DFT results

Task: estimate the r²SCAN+rVV10 result for orthorhombic C₆H₆MnO₆S (Pnma).
Answer: average spin moment m_s per Mn site including the moments it induces 5 μ_B

Task: estimate the r2SCAN result for monoclinic CoHC₅O₄ (C2/m).
Answer: average spin moment m_s per Co site including the moments it induces 3 μ_B

Q: What does r2SCAN give for orthorhombic magnesium gallium molybdenum oxide (MgGaMoO₄) (Imma)?
A: The average spin moment m_s per Mo site including the moments it induces is 2.59 μ_B.

Task: estimate the r²SCAN+U result for monoclinic cadmium gallium tungsten oxide (CdGaWO₅) (C2/c).
Answer: average spin moment m_s per W site including the moments it induces 1 μ_B

Task: estimate the r2SCAN result for V3AuC (Pm-3m).
Answer: average spin moment m_s per V site including the moments it induces 1.11 μ_B

Q: What does r²SCAN+rVV10 give for tetragonal manganese tin selenide (MnSn₄Se₅) (I4)?
A: The average spin moment m_s per Mn site including the moments it induces is 5 μ_B.

Q: What does r2SCAN give for orthorhombic magnesium nickel manganese oxide (Mg₁₄NiMnO₁₆) (Pmmm)?
A: The average spin moment m_s per Ni site including the moments it induces is 1.85 μ_B and the average spin moment m_s per Mn site including the moments it induces is 4.88 μ_B.

Task: estimate the r²SCAN+U+rVV10 result for triclinic C₄H₁₄N₂O₁₀S₂V (P-1).
Answer: average spin moment m_s per V site including the moments it induces 1 μ_B